DFT results

tetragonal Pd2PtSn in P4/mmm by r2SCAN → bulk modulus K 184 GPa